First-principles data

## GaAl2Sb3 in Imm2
DFT (LDA) results
cell volume: 343.5 Å³
number of atoms in the cell: 12

## Cu6PNbS8 in P-4m2
SevenNet-l3i5 (machine-learned potential) results
cell volume (16 atoms): 350.7 Å³
volume per atom: 21.92 Å³

## mercuric sulfide (HgS) in P4_2/mnm
Stillinger-Weber (force field) results
cell volume: 216.8 Å³
number of atoms in the cell: 8

## titanium mononitride (TiN) in P-62m
hybrid DFT (HSE06) results
cell volume (6 atoms): 61.78 Å³

## tellurobismuthite (bismuth(III) telluride)
PET-OMAD-S+D3(BJ) (machine-learned potential) results
cell volume (hexagonal axes, 15 atoms): 473.2 Å³

## ZrSc2As3 in I4/mmm
PET-OMat-S (machine-learned potential) results
cell volume: 246.5 Å³
number of formula units Z: 2

## Sc5CN4 in I4/m
DFT (r2SCAN) results
cell volume: 233.0 Å³
number of formula units Z: 2
volume per atom: 11.65 Å³

## Hf3C2N in P-3m1
rVV10 results
cell volume (6 atoms): 75.23 Å³

## Sc2Ca2O5 in P4/mmm
DFT (r2SCAN) results
cell volume: 122.6 Å³
number of atoms in the cell: 9
volume per atom: 13.62 Å³

## SnAg12GeS2O16 in I-4m2
DFT-PBEsol results
cell volume: 883.9 Å³
number of formula units Z: 2
volume per atom: 13.81 Å³

## Ni3CoGe2Si2 in Pm
PET-OMat-S (machine-learned potential) results
cell volume: 204.3 Å³
number of formula units Z: 2

## InAl3N4 in P-43m
DFT-PBE results
cell volume: 94.76 Å³
number of atoms in the cell: 8

## MoCs2Br6 in Fm-3m
AM05 results
cell volume: 1204 Å³
number of atoms in the cell: 36

## α-AlCe3
r²SCAN+D4 results
cell volume: 208.2 Å³
number of atoms in the cell: 8
volume per atom: 26.03 Å³

## ZnNb4SiC2 in P-6m2
N12 results
cell volume (Z = 1): 110.8 Å³
volume per atom: 13.85 Å³

## MnSb2O4 in Pbcn
r²SCAN+U results
cell volume: 461.7 Å³
number of formula units Z: 4

## Sr2RuNbO6 in I4122
SCAN results
cell volume (80 atoms): 1003 Å³

## Sn2CdPbS4 in Pm
r²SCAN+rVV10 results
cell volume: 191.7 Å³
number of atoms in the cell: 8
volume per atom: 23.96 Å³

## Cu2GaAlSe4 in I-4
r²SCAN+D3(BJ) results
cell volume (16 atoms): 341.7 Å³

## AlGa3NAs3 in P3m1
GFN1-xTB (tight binding) results
cell volume (Z = 1): 165.2 Å³
volume per atom: 20.65 Å³

## Be2SrN2 in I4/mcm
SevenNet-0 (machine-learned potential) results
cell volume (20 atoms): 242.0 Å³

## strontium hydride (SrH2) in Fm-3m
hybrid DFT (HSE06) results
cell volume (Z = 4): 201.0 Å³

## In2Ti4BN in P-3m1
DFT (r2SCAN) results
cell volume: 121.9 Å³
number of atoms in the cell: 8

## 1T-zirconium(IV) sulfide in P-3m1
DFT (r2SCAN) results
cell volume (3 atoms): 71.97 Å³